Simulation summary

## niobium diarsenide (space group C2/m, No. 12), (110) surface plane, 9.3 Å slab
MS2 results
remark: doubtful: it includes the strain energy of another functional's geometry
surface energy: 1.6 J/m2

## ordered Cd0.5Hg0.5S0.5Se0.5 (space group P3m1, No. 156), (0001) in-plane biaxial strain of -0.8%
PBEsol+D3(BJ) results
energy relative to the unstrained cell: 0.825 meV/atom
mean in-plane stress, positive in tension: -0.625 GPa

## Nb4BBi2 (space group I4/m, No. 87)
DFT (r2SCAN) results
shear modulus: 69.4 GPa
Young's modulus: 172 GPa
Poisson ratio: 0.24
density: 9.92 g/cm³
hydrostatic bulk modulus: 107 GPa
universal anisotropy index: 0.19

## LiLa2VO6 (space group P-1, No. 2)
DFT (r2SCAN) results
electrons per atom (filled shells, La 5d): 1.1
band centre from the valence band top (filled shells, La 5d): -1.92 eV
electrons per atom (filled shells, La 4f): 0.2
band centre from the valence band top (filled shells, La 4f): -0.97 eV
electrons per atom (filled shells, V 3d): 3.0
band centre from the valence band top (filled shells, V 3d): -3.64 eV

## CaZn2As2 (space group P-3m1, No. 164), (10-12) surface plane, top layer As, then Zn
DFT (r2SCAN) results
outer atoms move out from slab middle (As): 0.07 Å

## Cu2SiSe3 (space group Cc, No. 9)
DFT (r2SCAN) results
rms displacement along one axis at 298 K (Cu): 0.130 Å
rms displacement along one axis at 298 K (Si): 0.091 Å
rms displacement along one axis at 298 K (Se): 0.097 Å

## BaAu2As2 (space group C2/m, No. 12)
DFT (r2SCAN) results
electrons per atom (filled shells, As 4p): 4.0
band centre from the Fermi level (filled shells, As 4p): -3.10 eV

## palladium disulfide (space group Pnnm, No. 58)
PBEsol+DMFT results
largest lasting moment of a d shell in the paramagnet: 0.108 μB
largest instantaneous moment of a d shell: 0.908 μB
mass enhancement of the quasiparticles: 1.145

## TiTaMnRh (space group P4mm, No. 99)
DFT (r2SCAN) results
plasma frequency: 4.35 eV
rms Fermi velocity: 3.65 ×10⁵ m/s
resistivity times mean free path: 10.3 ×10⁻¹⁶ Ω m²
lowest plasma frequency: 4.04 eV
highest plasma frequency: 4.50 eV
resistivity times mean free path along best axis: 9.71 ×10⁻¹⁶ Ω m²

## In4Se3S2 (space group C2/m)
r2SCAN+rVV10 results
elastic constant (C46): -4.0 GPa

## NiNbO4 (space group I41md, No. 109)
DFT-PBEsol results
elastic constant C33: 378.6 GPa
elastic constant C44: 95.88 GPa
largest spin moment on one atom: 0.769 μB
Poisson's ratio (Hill average): 0.311
longitudinal speed of sound in a polycrystal: 7.341 km/s
transverse speed of sound in a polycrystal: 3.841 km/s

## Ag2HgSnSe3S (space group Cm)
r2SCAN+rVV10 results
formation energy: -0.3 eV/atom

## Ba3Ti2O7 (space group Fmm2, No. 42)
DFT (r2SCAN) results
remark: without LO-TO splitting
highest zone-center phonon frequency: 616 cm-1

## BaFeZnP2 (space group P4/nmm, No. 129), double counting: fixed, kelvin: 600
PBEsol+DMFT at 600 K with a fixed double counting results
magnetic ions' share of the states at the poorer edge of the gap by DMFT, taken as 0 if there is no gap or a wide band sets it: 0.00 %

## C6H5AgN2S (space group P212121)
r2SCAN+rVV10 shifted to the HSE06 gap results
onset of direct absorption at 1 per μm: 4.00 eV
computed onset above band gap: 0.53 eV
onset of direct absorption at 10 per μm: 5.17 eV
direct absorption at 589 nm: 0.00 per μm
efficiency of an ideal solar cell 0.5 μm thick by direct absorption: 0.2 %

## junction between Al0.1875In0.8125P and InP0.375As0.625 on InP(001)
HSE06+SOC results
electron barrier from the first layer into the second: -0.548 eV
hole barrier from the first layer into the second: -0.431 eV
computed first layer's gap: 1.676 eV
computed second layer's gap: 0.697 eV